Computed values

| Compound | Space group | Method | Result |
|---|---|---|---|
| ZrPd9Ga2 | P4/mmm | DFT (r2SCAN) | plasma frequency ωp 3.30 eV; root-mean-square Fermi velocity 3.42 ×10⁵ m/s; resistivity–mean free path product (ρλ) 18.5 ×10⁻¹⁶ Ω m²; minimum unscreened plasma frequency 2.70 eV; ħω_p (max) 3.56 eV; resistivity × MFP along the best axis 17.6 ×10⁻¹⁶ Ω m² |
| Ba4Pd | P2/m | r2SCAN+rVV10 | plasma frequency ωp 1.80 eV; root-mean-square Fermi velocity 3.74 ×10⁵ m/s; resistivity–mean free path product (ρλ) 59.2 ×10⁻¹⁶ Ω m²; ħω_p (max) 2.28 eV; resistivity × MFP along the best axis 37.2 ×10⁻¹⁶ Ω m² |
| AgInSn3 | C2/m | DFT (r2SCAN) | plasma frequency ωp 5.94 eV; root-mean-square Fermi velocity 9.11 ×10⁵ m/s; resistivity–mean free path product (ρλ) 13.4 ×10⁻¹⁶ Ω m²; minimum unscreened plasma frequency 5.51 eV; ħω_p (max) 6.58 eV; resistivity × MFP along the best axis 11.5 ×10⁻¹⁶ Ω m² |
| CaMgAg4 | C2/m | DFT (r2SCAN) | plasma frequency ωp 5.91 eV; root-mean-square Fermi velocity 8.65 ×10⁵ m/s; resistivity–mean free path product (ρλ) 13.0 ×10⁻¹⁶ Ω m²; minimum unscreened plasma frequency 5.55 eV; ħω_p (max) 6.25 eV; resistivity × MFP along the best axis 11.9 ×10⁻¹⁶ Ω m² |
| Ni2IrSe6 | C2/m | r2SCAN+rVV10 | plasma frequency ωp 3.04 eV; root-mean-square Fermi velocity 5.21 ×10⁵ m/s; resistivity–mean free path product (ρλ) 30.1 ×10⁻¹⁶ Ω m²; minimum unscreened plasma frequency 2.43 eV; ħω_p (max) 3.36 eV; resistivity × MFP along the best axis 25.3 ×10⁻¹⁶ Ω m² |
| Sr2Cu4As3P | P-4m2 | DFT (r2SCAN) | plasma frequency ωp 4.51 eV; root-mean-square Fermi velocity 6.41 ×10⁵ m/s; resistivity–mean free path product (ρλ) 16.7 ×10⁻¹⁶ Ω m²; minimum unscreened plasma frequency 2.24 eV; ħω_p (max) 5.29 eV; resistivity × MFP along the best axis 12.3 ×10⁻¹⁶ Ω m² |
| Y2Co3Ru | P63/mmc | DFT (r2SCAN) | plasma frequency ωp 2.53 eV; root-mean-square Fermi velocity 2.59 ×10⁵ m/s; resistivity–mean free path product (ρλ) 22.7 ×10⁻¹⁶ Ω m²; minimum unscreened plasma frequency 2.10 eV; ħω_p (max) 2.72 eV; resistivity × MFP along the best axis 20.6 ×10⁻¹⁶ Ω m² |
| LaInGe | Cmcm | DFT (r2SCAN) | plasma frequency ωp 3.28 eV; root-mean-square Fermi velocity 5.52 ×10⁵ m/s; resistivity–mean free path product (ρλ) 27.0 ×10⁻¹⁶ Ω m²; minimum unscreened plasma frequency 2.61 eV; ħω_p (max) 3.60 eV; resistivity × MFP along the best axis 22.2 ×10⁻¹⁶ Ω m² |
| Sr2Pd4ZnAs3 | P-4m2 | DFT (r2SCAN) | plasma frequency ωp 4.01 eV; root-mean-square Fermi velocity 5.02 ×10⁵ m/s; resistivity–mean free path product (ρλ) 16.4 ×10⁻¹⁶ Ω m²; minimum unscreened plasma frequency 3.05 eV; ħω_p (max) 4.41 eV; resistivity × MFP along the best axis 13.4 ×10⁻¹⁶ Ω m² |
| ScTiCu | P4/nmm | DFT (r2SCAN) | plasma frequency ωp 3.77 eV; root-mean-square Fermi velocity 2.96 ×10⁵ m/s; resistivity–mean free path product (ρλ) 11.0 ×10⁻¹⁶ Ω m²; minimum unscreened plasma frequency 2.71 eV; ħω_p (max) 4.20 eV; resistivity × MFP along the best axis 8.89 ×10⁻¹⁶ Ω m² |
| Mg2Zr3TiC2 | P3m1 | DFT (r2SCAN) | plasma frequency ωp 3.22 eV; root-mean-square Fermi velocity 3.26 ×10⁵ m/s; resistivity–mean free path product (ρλ) 18.3 ×10⁻¹⁶ Ω m²; minimum unscreened plasma frequency 1.84 eV; ħω_p (max) 3.73 eV; resistivity × MFP along the best axis 14.3 ×10⁻¹⁶ Ω m² |
| Sc2Ru3Al | Cmmm | DFT (r2SCAN) | plasma frequency ωp 5.50 eV; root-mean-square Fermi velocity 4.76 ×10⁵ m/s; resistivity–mean free path product (ρλ) 8.76 ×10⁻¹⁶ Ω m²; minimum unscreened plasma frequency 5.00 eV; ħω_p (max) 5.97 eV; resistivity × MFP along the best axis 7.98 ×10⁻¹⁶ Ω m² |
| Li4Ce3Ge4 | Immm | DFT (r2SCAN) | plasma frequency ωp 1.42 eV; root-mean-square Fermi velocity 1.73 ×10⁵ m/s; resistivity–mean free path product (ρλ) 51.3 ×10⁻¹⁶ Ω m²; minimum unscreened plasma frequency 1.22 eV; ħω_p (max) 1.62 eV; resistivity × MFP along the best axis 37.5 ×10⁻¹⁶ Ω m² |
| K3Tl2NpS6 | C2/m | r2SCAN+rVV10 | plasma frequency ωp 1.81 eV; root-mean-square Fermi velocity 2.78 ×10⁵ m/s; resistivity–mean free path product (ρλ) 44.0 ×10⁻¹⁶ Ω m²; minimum unscreened plasma frequency 0.24 eV; ħω_p (max) 2.28 eV; resistivity × MFP along the best axis 28.1 ×10⁻¹⁶ Ω m² |
| VWMo14 | Cmmm | DFT (r2SCAN) | plasma frequency ωp 7.81 eV; root-mean-square Fermi velocity 8.40 ×10⁵ m/s; resistivity–mean free path product (ρλ) 7.14 ×10⁻¹⁶ Ω m²; minimum unscreened plasma frequency 7.61 eV; ħω_p (max) 7.96 eV; resistivity × MFP along the best axis 6.90 ×10⁻¹⁶ Ω m² |
| LaNiPdSnSb | P4/nmm | DFT (r2SCAN) | plasma frequency ωp 4.36 eV; root-mean-square Fermi velocity 6.19 ×10⁵ m/s; resistivity–mean free path product (ρλ) 16.7 ×10⁻¹⁶ Ω m²; minimum unscreened plasma frequency 3.80 eV; ħω_p (max) 4.62 eV; resistivity × MFP along the best axis 14.7 ×10⁻¹⁶ Ω m² |
| Sc2ZnIn | Fm-3m | DFT (r2SCAN) | plasma frequency ωp 3.24 eV; root-mean-square Fermi velocity 3.25 ×10⁵ m/s; resistivity–mean free path product (ρλ) 17.0 ×10⁻¹⁶ Ω m²; degree of transport spin polarisation -14 % |
| Co5NiAl6 | Cmmm | DFT (r2SCAN) | plasma frequency ωp 4.39 eV; root-mean-square Fermi velocity 6.06 ×10⁵ m/s; resistivity–mean free path product (ρλ) 16.2 ×10⁻¹⁶ Ω m²; minimum unscreened plasma frequency 2.96 eV; ħω_p (max) 5.04 eV; resistivity × MFP along the best axis 12.0 ×10⁻¹⁶ Ω m² |
| MgFeP | P4/nmm | DFT (r2SCAN) | plasma frequency ωp 0.54 eV; root-mean-square Fermi velocity 2.74 ×10⁵ m/s; resistivity–mean free path product (ρλ) 523 ×10⁻¹⁶ Ω m²; minimum unscreened plasma frequency 0.01 eV; ħω_p (max) 0.66 eV; resistivity × MFP along the best axis 349 ×10⁻¹⁶ Ω m² |
| SrIrPtAl2 | P4/nmm | DFT (r2SCAN) | plasma frequency ωp 4.46 eV; root-mean-square Fermi velocity 6.30 ×10⁵ m/s; resistivity–mean free path product (ρλ) 16.0 ×10⁻¹⁶ Ω m²; minimum unscreened plasma frequency 3.12 eV; ħω_p (max) 5.00 eV; resistivity × MFP along the best axis 12.7 ×10⁻¹⁶ Ω m² |
| La8CuGa2 | C2/m | DFT (r2SCAN) | plasma frequency ωp 2.17 eV; root-mean-square Fermi velocity 2.50 ×10⁵ m/s; resistivity–mean free path product (ρλ) 28.0 ×10⁻¹⁶ Ω m²; minimum unscreened plasma frequency 1.80 eV; ħω_p (max) 2.33 eV; resistivity × MFP along the best axis 24.3 ×10⁻¹⁶ Ω m² |
| V6AuSb | Pm-3 | DFT (r2SCAN) | plasma frequency ωp 1.23 eV; root-mean-square Fermi velocity 1.55 ×10⁵ m/s; resistivity–mean free path product (ρλ) 52.8 ×10⁻¹⁶ Ω m² |
| Ta6Si5 | Ibam | DFT (r2SCAN) | plasma frequency ωp 2.66 eV; root-mean-square Fermi velocity 3.09 ×10⁵ m/s; resistivity–mean free path product (ρλ) 23.5 ×10⁻¹⁶ Ω m²; minimum unscreened plasma frequency 2.16 eV; ħω_p (max) 3.13 eV; resistivity × MFP along the best axis 18.1 ×10⁻¹⁶ Ω m² |
| Ag7Au2 | P-31m | DFT (r2SCAN) | plasma frequency ωp 7.95 eV; root-mean-square Fermi velocity 12.8 ×10⁵ m/s; resistivity–mean free path product (ρλ) 10.3 ×10⁻¹⁶ Ω m²; minimum unscreened plasma frequency 7.33 eV; ħω_p (max) 8.24 eV; resistivity × MFP along the best axis 9.63 ×10⁻¹⁶ Ω m² |